crystal; space group; case; theory; remark; result
SrBaS2; P4/nmm; temperature: 300 K; r²SCAN+rVV10; -; "cutoff frequency for 50% of the phonon heat transport in 100 nm grains 66 cm⁻¹; cutoff frequency for 90% of the phonon heat transport in 100 nm grains 124 cm⁻¹"
SnSc3O; P4/mbm; -; r2SCAN; -; "thermodynamic Gruneisen parameter (300 K) 1.42; isochoric temperature derivative of pressure at 300 K 3.1 MPa/K; ZPE-induced relative change in equilibrium volume 0.60 % of volume; average atomic volume at 300 K 17.87 Å³/atom"
Sn2BaF11; Cmmm; -; r²SCAN + spin-orbit coupling; -; "MAE/V 0.030 MJ/m³; magnetic anisotropy energy (MAE) 0.050 meV per magnetic atom"
Cu2Mg2Sr3Sb4; P-3m1; -; r²SCAN + spin-orbit coupling; The undoped crystal's own electrons and holes change the coefficient by 10 μV/K or more up to 10¹⁸ per cm³ at 600 K and up to 10¹⁹ at 900 K, and the second set's often at heavier doping and lower temperature too. Those values hang on the gap, and on giving electrons and holes the same relaxation time. r2SCAN usually makes a gap too narrow. HSE06 gives these bands a gap of 0.60 eV; "ratio of a-axis electrical conductivity to relaxation time at 300 K without doping 0.0045 ×10¹⁸ per Ω m s; ratio of a-axis electrical conductivity to relaxation time at 600 K without doping 0.33 ×10¹⁸ per Ω m s; ratio of a-axis electrical conductivity to relaxation time at 900 K without doping 1.6 ×10¹⁸ per Ω m s; undoped electrical conductivity over relaxation time along the c axis at 300 K 0.00024 ×10¹⁸ per Ω m s; undoped electrical conductivity over relaxation time along the c axis at 600 K 0.016 ×10¹⁸ per Ω m s; undoped electrical conductivity over relaxation time along the c axis at 900 K 0.081 ×10¹⁸ per Ω m s"
CaFe2O4-type strontium indium oxide; -; La_Sr; HSE06; further charges may be stable; "(1+/0) CTL above the VBM 3.46 eV; (1+/0) CTL below the CBM 0.02 eV"
BaCoP2O7; P-1; neutral O vacancy, site 2i at 0.27 0.63 0.09, O-rich; r²SCAN+U; -; E_form 4.4 eV
Si12C13P(120) slab; I-4; -; r2SCAN; -; specific surface energy 3.3 J/m2
lutetium sesquitelluride; Fddd; -; r2SCAN; -; calculated band gap Eg 0.9 eV